rev-vdW-DF2 predicts that Cl (space group Cmce) has a unit-cell volume (8 atoms) of 206.3 Å³ and a volume per atom of 25.79 Å³.

r2SCAN+U+rVV10 gives CuBrCl (space group Cm) a unit-cell volume (Z = 2) of 138.1 Å³ and a volume per atom of 23.02 Å³.

r2SCAN predicts that Ni$_{2}$FeO$_{4}$ (space group Cmmm) has a unit-cell volume of 138.5 Å³ and a number of atoms in the cell of 14.

MS-B86bl predicts that HfCuP (space group P-6m2) has a unit-cell volume of 43.91 Å³ and a number of atoms in the cell of 3.

PET-OMAD-S (machine-learned potential) predicts that SrPd3PtAg (space group R3m) has a unit-cell volume (hexagonal axes, Z = 3) of 321.6 Å³.

HSE06 gives Mg$_{8}$Al$_{8}$PO$_{8}$N$_{7}$ (space group P1) a unit-cell volume (Z = 1) of 371.2 Å³.

EAM (force field) gives Ta6WMo (space group I4/mmm) a unit-cell volume of 277.5 Å³ and a number of atoms in the cell of 16.

PBEsol gives LiNb$_{3}$O$_{8}$ (lithium triniobate) (space group Cm) a unit-cell volume of 317.7 Å³ and a number of formula units Z of 2.

r2SCAN gives barium silver gold fluoride (BaAgAuF6) (space group C2) a unit-cell volume (18 atoms) of 310.9 Å³.

SevenNet-l3i5 (machine-learned potential) predicts that HgMgSe2 (space group P63mc) has a unit-cell volume (8 atoms) of 232.4 Å³.

GFN1-xTB (tight binding) gives Si2CGe (space group R3m) a unit-cell volume (hexagonal axes, Z = 3) of 210.9 Å³.

PBE gives ZrTi$_{2}$VC$_{2}$N$_{2}$ (space group P2/m) a unit-cell volume of 164.7 Å³ and a number of atoms in the cell of 16.

AM05 gives Nb$_{4}$MoC$_{2}$N$_{3}$ (space group P-6m2) a unit-cell volume (10 atoms) of 106.0 Å³.

PET-MAD-S 1.6 (machine-learned potential) gives Pt3Li2 (space group P-3m1) a unit-cell volume (5 atoms) of 70.77 Å³ and a volume per atom of 14.15 Å³.

HSE12s gives Sc$_{2}$ZrIn (space group P4/mmm) a unit-cell volume (Z = 1) of 93.48 Å³.

r2SCAN gives Zn$_{3}$Sc$_{2}$N$_{4}$ (space group P-3m1) a unit-cell volume (Z = 2) of 205.2 Å³ and a volume per atom of 11.40 Å³.

PET-OMAD-S (machine-learned potential) gives InBP2 (space group P-4m2) a unit-cell volume of 70.14 Å³ and a number of atoms in the cell of 4.

r2SCAN gives Zr$_{2}$Ir$_{9}$Zn (space group P4/mmm) a unit-cell volume of 180.5 Å³ and a number of formula units Z of 1.

r2SCAN+rVV10 predicts that Sc3Au2Ag (space group P4/mmm) has a unit-cell volume of 116.3 Å³, a number of atoms in the cell of 6 and a volume per atom of 19.39 Å³.

r2SCAN+rVV10 gives Ge$_{2}$CO$_{2}$ (space group I-4m2) a unit-cell volume of 118.1 Å³ and a number of formula units Z of 2.

r2SCAN gives YMo$_{2}$N$_{3}$ (space group Immm) a unit-cell volume of 137.8 Å³ and a number of atoms in the cell of 12.

r2SCAN+SOC predicts that Ga5AlPSb5 (space group P3m1) has a unit-cell volume of 329.8 Å³ and a number of formula units Z of 1.

PBEsol predicts that SnO2 (space group P3221) has a unit-cell volume of 148.0 Å³ and a number of formula units Z of 3.

MACE-MPA-0 (machine-learned potential) gives WCoCuAl (space group P4mm) (remark: doubtful: it relaxed to a cell whose proportions differ from the given one's by over 8%) a unit-cell volume of 52.17 Å³ and a number of formula units Z of 1.